Calculated properties

CdRh2Se4 [Fd-3m]; r²SCAN; unit-cell volume (Z = 8) 1225 Å³
Ac2AsTe [Pmmn]; r2SCAN+rVV10; conventional cell volume (8 atoms) 280.9 Å³
CsLaTiO4 [P4/nmm]; GGA-PBE; cell volume V (Z = 2) 241.2 Å³; volume per atom 17.23 Å³
Sc2Cu2Al2InSn [Cmmm]; HSE; unit cell volume (Z = 2) 289.0 Å³; volume per atom 18.06 Å³
TiNbCN [R3m]; SevenNet-0 (machine-learned potential); conventional cell volume (hexagonal axes, Z = 3) 126.9 Å³; volume per atom 10.57 Å³
SrZn2AlGe [I4mm]; PET-OMAD-S (machine-learned potential); unit-cell volume (10 atoms) 198.7 Å³
Re2MoO9 [P-3m1]; AM05; volume of the unit cell (12 atoms) 160.8 Å³; volume per atom 13.40 Å³
W2TiVO8 [Cm]; GGA-PBEsol (remark: doubtful: it relaxed to a cell whose proportions differ from the given one's by over 8%); volume of the unit cell 253.1 Å³; number of formula units Z 2
Ni12Ga3Sn [P4/mmm]; r²SCAN; cell volume (Z = 1) 183.2 Å³
KPN2 [I-42d]; r²SCAN; cell volume 197.9 Å³; number of atoms in the cell 16
In3ScN4 [P3m1]; GGA-PBEsol; unit cell volume 121.2 Å³; number of atoms in the cell 8
MgCd4S5 [I-4m2]; PET-OMat-S+D3(BJ) (machine-learned potential); volume of the unit cell 491.3 Å³; number of formula units Z 2
GaP (gallium phosphide); GFN1-xTB (tight binding); volume of the conventional unit cell 180.2 Å³; number of formula units Z 4
BaMgVF6 [C2/c]; r2SCAN+U; cell volume V (Z = 8) 973.4 Å³
VInSn4 [P4/mcc]; r²SCAN; cell volume (Z = 2) 291.7 Å³
In2AlAsSb2 [I-4m2]; PBEsol+D3; volume of the unit cell 357.8 Å³; number of formula units Z 2